DFT results

r²SCAN predicts that trigonal LaPdSbO6 [P312, #149] (at T = 300 K) has a phonon frequency below which 50% of the heat is carried of 71 cm-1 and a phonon frequency below which 90% of the heat is carried of 191 cm-1.

r²SCAN predicts that fergusonite NdNbO4 (at T = 300 K) has a phonon frequency below which 50% of the heat is carried of 69 cm-1 and a phonon frequency below which 90% of the heat is carried of 296 cm-1.

r²SCAN predicts that Al2SiO5 [Pnnm] (at 300 K) has a phonon frequency below which 50% of the heat is carried of 94 cm-1 and a phonon frequency below which 90% of the heat is carried of 276 cm-1.

r2SCAN+rVV10 predicts that BaYCuTe3 [Cmcm] (at 600 K) has a phonon frequency below which 50% of the heat is carried of 35 cm-1 and a phonon frequency below which 90% of the heat is carried of 101 cm-1.

r2SCAN+U gives orthorhombic Ca2MnGaO5 [Pnma, #62] (at T = 300 K) a phonon frequency below which 50% of the heat is carried of 74 cm-1 and a phonon frequency below which 90% of the heat is carried of 290 cm-1.

r²SCAN gives Nb5Ge3 [I4/mcm] (at 600 K) a phonon frequency below which 50% of the heat is carried of 91 cm-1 and a phonon frequency below which 90% of the heat is carried of 199 cm-1.

r2SCAN+rVV10 predicts that tetragonal AgFe2GaTe4 [I-42m, #121] (at T = 300 K) has a phonon frequency below which 50% of the heat is carried of 26 cm-1 and a phonon frequency below which 90% of the heat is carried of 78 cm-1.

r2SCAN+rVV10 gives orthorhombic Ba2ZnSe3 [Pnma, #62] (at T = 300 K) a phonon frequency below which 50% of the heat is carried of 37 cm-1 and a phonon frequency below which 90% of the heat is carried of 91 cm-1.